Compound; Space group; Theory; Remark; Result
magnesium cadmium selenide MgCdSe2; P4mm, no. 99; rev-vdW-DF2; -; cell volume (4 atoms) 115.9 Å³
Cs4NaPbNS3; P1, no. 1; DFT (r2SCAN); -; "cell volume (30 atoms) 1107 Å³; volume per atom 36.89 Å³"
RbVOBr2Cl2; C2, no. 5; PET-OMat-S (machine-learned potential); doubtful: it relaxed to a cell whose proportions differ from the given one's by over 8%; "cell volume 467.1 Å³; number of formula units Z 2"
KMo4C14S8; P3, no. 143; r2SCAN+rVV10; -; "cell volume 423.9 Å³; number of formula units Z 1"
lithium magnesium hafnium germanide LiMgHf2Ge2; P-4m2, no. 115; DFT (PBE); -; "cell volume (6 atoms) 107.8 Å³; volume per atom 17.96 Å³"
TlAgP2S6; C2, no. 5; r2SCAN+rVV10; -; "cell volume 444.0 Å³; number of atoms in the cell 20"
YGeTe4; Cmc21, no. 36; r2SCAN+rVV10; -; "cell volume 762.0 Å³; number of formula units Z 4"
Zr-Ag-Au-Al compound Zr3Ag2AuAl3; P-62m, no. 189; PET-MAD-S 1.6 (machine-learned potential); -; cell volume (9 atoms) 167.1 Å³
BaCa4Au2; P21/m; DFT (r2SCAN); -; "cell volume (Z = 2) 474.2 Å³; volume per atom 33.87 Å³"
potassium copper hydride KCuH2; I-42d, no. 122; DFT (r2SCAN); -; "cell volume (Z = 4) 213.3 Å³; volume per atom 13.33 Å³"
Y4GePS2; P2/m, no. 10; DFT (r2SCAN); -; cell volume (Z = 1) 182.8 Å³
Ruddlesden-Popper Sr3Fe2O6; -; hybrid DFT (HSE06); -; "cell volume (Z = 2) 302.9 Å³; volume per atom 13.77 Å³"
Ru; Fm-3m; DFT (PBEsol); -; "cell volume 53.48 Å³; number of atoms in the cell 4; volume per atom 13.37 Å³"
In3BAs4; Pm, no. 6; PET-OMat-S (machine-learned potential); -; cell volume (8 atoms) 201.2 Å³
Zr2CN; C2/m; DFT (r2SCAN); -; "cell volume (16 atoms) 201.1 Å³; volume per atom 12.57 Å³"
rock-salt InN; Fm-3m; DFT (LDA); -; "cell volume 99.20 Å³; number of atoms in the cell 8"
Ba2La2Te3S; Cm, no. 8; DFT (r2SCAN); -; "cell volume (16 atoms) 572.1 Å³; volume per atom 35.76 Å³"
Ti-Pd-Au compound TiPdAu4; C2/m, no. 12; DFT (r2SCAN); -; "cell volume 198.8 Å³; number of formula units Z 2"
hafnium zirconium platinum sulfide Hf2ZrPtS8; C2/m, no. 12; DFT (r2SCAN); -; "cell volume 535.2 Å³; number of atoms in the cell 24"
MgCd2Hf3N6; P31m; DFT (PBEsol); -; cell volume (12 atoms) 156.7 Å³
zirconium(IV) sulfide; Fm-3m, no. 225; PET-OMat-S (machine-learned potential); -; "cell volume 245.7 Å³; number of formula units Z 4"
Hf-Pt-Ga-Bi compound Hf2Pt2GaBi; I-42d, no. 122; DFT (PBEsol); -; cell volume (Z = 4) 497.1 Å³
C20H34N6NiO4; P-1, no. 2; r2SCAN+rVV10; -; cell volume (Z = 1) 521.3 Å³
ZrTaV4; Cm; DFT (PBEsol); -; "cell volume 732.2 Å³; number of atoms in the cell 48; volume per atom 15.25 Å³"
calcium orthoplumbate; Pbam, no. 55; DFT (PBE); -; "cell volume 199.6 Å³; number of formula units Z 2"
Sr-Ir-Sn compound SrIrSn; P4/nmm, no. 129; SevenNet-l3i5 (machine-learned potential); -; "cell volume 161.0 Å³; number of atoms in the cell 6; volume per atom 26.84 Å³"
scandium zinc aluminum oxide ScZn3AlO6; R3m, no. 160; MACE-MPA-0 (machine-learned potential); -; cell volume (hexagonal axes, Z = 3) 383.6 Å³
matlockite-type BaIF; P4/nmm; r2SCAN+rVV10; -; "cell volume 170.9 Å³; number of atoms in the cell 6"
RuTiCN; Amm2, no. 38; DFT (PBEsol); -; cell volume (Z = 4) 154.4 Å³
Mg2AsP7; P1, no. 1; hybrid DFT (HSE06); -; "cell volume 199.9 Å³; number of atoms in the cell 10; volume per atom 19.99 Å³"
scandium osmium oxide Sc5Os2O12; C2/m, no. 12; DFT (r2SCAN); -; "cell volume 430.2 Å³; number of atoms in the cell 38"
cesium palladium hydride Cs2PdH6; Fm-3m, no. 225; DFT (PBEsol); -; cell volume (36 atoms) 699.1 Å³